Calculated properties

LiSnAsF6 (P3) by r²SCAN+rVV10 shifted to the HSE06 gap -> refractive index at 589 nm (across c) 1.68, refractive index at 589 nm (along c) 1.61
C14H12CdN6O2S2 (P21/c, monoclinic) by r²SCAN+rVV10 shifted to the HSE06 gap -> refractive index at 589 nm (at 42° from c) 1.66, refractive index at 589 nm (along b) 1.99, refractive index at 589 nm (at 21° from a) 1.99
Ba3Bi4 (Fdd2, orthorhombic) by r²SCAN+rVV10 shifted to the HSE06 gap -> refractive index at 589 nm (along a) 3.09, refractive index at 589 nm (along b) 3.52, refractive index at 589 nm (along c) 3.36
MgBeTe2 (P-4m2) by r²SCAN+rVV10 shifted to the HSE06 gap -> refractive index at 589 nm (across c) 2.59, refractive index at 589 nm (along c) 2.60
CaEu2I6 (P-31m, trigonal) by r²SCAN+rVV10 shifted to the HSE06 gap -> refractive index at 589 nm (across c) 1.93, refractive index at 589 nm (along c) 1.90
Rb2Li2US4 (C2/m) by r²SCAN+rVV10 shifted to the HSE06 gap -> refractive index at 589 nm (at 7° from c) 2.01, refractive index at 589 nm (nearly perpendicular to the bc plane) 2.10, refractive index at 589 nm (at 3° from b) 2.16
Rb2HfO2(OH)2 (C2/m) by r²SCAN shifted to the HSE06 gap -> refractive index at 589 nm (nearly perpendicular to the bc plane) 1.69, refractive index at 589 nm (along b) 1.71, refractive index at 589 nm (at 4° from c) 1.80
Mg2GaVN4 (Pmn21, orthorhombic) by r²SCAN shifted to the HSE06 gap -> refractive index at 589 nm (along a) 2.50, refractive index at 589 nm (along b) 2.38, refractive index at 589 nm (along c) 2.49
C12H16O7 (P-1, triclinic) by r²SCAN+rVV10 shifted to the HSE06 gap -> refractive index at 589 nm (at 52° from b) 1.56, refractive index at 589 nm (at 41° from c) 1.59, refractive index at 589 nm (at 49° from c) 1.62
BaHoFe4O7 (P1) by r²SCAN+U shifted to the HSE06 gap -> refractive index at 589 nm (at 32° from c) 2.14, refractive index at 589 nm (at 52° from b) 2.15, refractive index at 589 nm (along a) 2.53
alpha-Cu7PSe6 by r²SCAN shifted to the HSE06 gap -> refractive index at 589 nm (along a) 3.64, refractive index at 589 nm (along b) 3.61, refractive index at 589 nm (along c) 3.62
BaCuSF (P4/nmm, tetragonal) by r²SCAN shifted to the HSE06 gap -> refractive index at 589 nm (across c) 2.39, refractive index at 589 nm (along c) 2.21
Tl2BiInCl6 (R3, rhombohedral) by r²SCAN+rVV10 shifted to the HSE06 gap -> refractive index at 589 nm (across c) 2.28, refractive index at 589 nm (along c) 2.30
AlSBr (C2/m, monoclinic) by r²SCAN+rVV10 shifted to the HSE06 gap -> refractive index at 589 nm (at 57° from a) 1.95, refractive index at 589 nm (along b) 2.00, refractive index at 589 nm (at 32° from c) 2.06
Ag4I2BrCl (I-42m, tetragonal) by r²SCAN+rVV10 shifted to the HSE06 gap -> refractive index at 589 nm (across c) 2.36, refractive index at 589 nm (along c) 2.18
FrK2Cu3P2 (R-3m, rhombohedral) by r²SCAN+rVV10 shifted to the HSE06 gap -> refractive index at 589 nm (across c) 3.38, refractive index at 589 nm (along c) 2.84
Rb6Pd2O5 (Cm) by r²SCAN shifted to the HSE06 gap -> refractive index at 589 nm (at 42° from a) 3.03, refractive index at 589 nm (at 42° from c) 1.80, refractive index at 589 nm (along b) 2.11
NaPb2LaCl8 (P2/m, monoclinic) by r²SCAN shifted to the HSE06 gap + spin-orbit coupling -> refractive index at 589 nm (at 30° from c) 1.92, refractive index at 589 nm (at 30° from a) 1.95, refractive index at 589 nm (along b) 1.97
La3TcO7 (Cmcm, orthorhombic) by r²SCAN shifted to the HSE06 gap -> refractive index at 589 nm (along a) 1.93, refractive index at 589 nm (along b) 2.10, refractive index at 589 nm (along c) 2.32
C11H9AgCl4N2O2 (P21, monoclinic) by r²SCAN+rVV10 shifted to the HSE06 gap -> refractive index at 589 nm (at 16° from c) 1.76, refractive index at 589 nm (along b) 1.88, refractive index at 589 nm (at 28° from a) 1.99
NaCr3V2Se8 (C2/m, monoclinic) by r²SCAN shifted to the HSE06 gap -> refractive index at 589 nm (at 8° from c) 3.04, refractive index at 589 nm (along b) 3.42, refractive index at 589 nm (nearly perpendicular to the bc plane) 3.70
CaAg2SnS4 (I-42m) by r²SCAN+rVV10 shifted to the HSE06 gap -> refractive index at 589 nm (across c) 2.64, refractive index at 589 nm (along c) 2.70
LaRhH4 (Immm) by r²SCAN shifted to the HSE06 gap -> refractive index at 589 nm (along a) 2.94, refractive index at 589 nm (along b) 3.44, refractive index at 589 nm (along c) 2.96
NaYCr2O8 (I-4m2, tetragonal) by r²SCAN shifted to the HSE06 gap -> refractive index at 589 nm (across c) 2.14, refractive index at 589 nm (along c) 2.27
La3AlTiS7 (P63, hexagonal) by r²SCAN shifted to the HSE06 gap -> refractive index at 589 nm (across c) 2.71, refractive index at 589 nm (along c) 1.69
LiH4IO6·H2O (P-1, triclinic) by r²SCAN+rVV10 shifted to the HSE06 gap -> refractive index at 589 nm (at 33° from a) 1.65, refractive index at 589 nm (at 42° from b) 1.66, refractive index at 589 nm (at 43° from c) 1.75
RbHgSe (Pmm2) by r²SCAN+rVV10 shifted to the HSE06 gap -> refractive index at 589 nm (along a) 1.88, refractive index at 589 nm (along b) 2.82, refractive index at 589 nm (along c) 1.94
Rh2O3(II)-type Al2O3 by r²SCAN shifted to the HSE06 gap -> refractive index at 589 nm (along a) 1.75, refractive index at 589 nm (along b) 1.75, refractive index at 589 nm (along c) 1.76; vs expt.: Al2O3 (sapphire, R-3c): refractive index 1.76 (single crystal, at 1000 nm, in the basal plane), refractive index 1.77 (single crystal, at 500 nm, along c)
W3MoSe2S6 (P-6m2, hexagonal) by r²SCAN+rVV10 shifted to the HSE06 gap -> refractive index at 589 nm (across c) 4.83, refractive index at 589 nm (along c) 3.14
LiPtInO4 (Imma, orthorhombic) by r²SCAN shifted to the HSE06 gap -> refractive index at 589 nm (along a) 2.24, refractive index at 589 nm (along b) 2.08, refractive index at 589 nm (along c) 2.14
Li3La2NpS6 (C2/m, monoclinic) by r²SCAN shifted to the HSE06 gap -> refractive index at 589 nm (perpendicular to the ab plane) 2.37, refractive index at 589 nm (at 27° from a) 2.88, refractive index at 589 nm (at 27° from b) 2.92
NaAc3Mn2O9 (P-3m1, trigonal) by r²SCAN+U shifted to the HSE06 gap -> refractive index at 589 nm (across c) 2.29, refractive index at 589 nm (along c) 2.28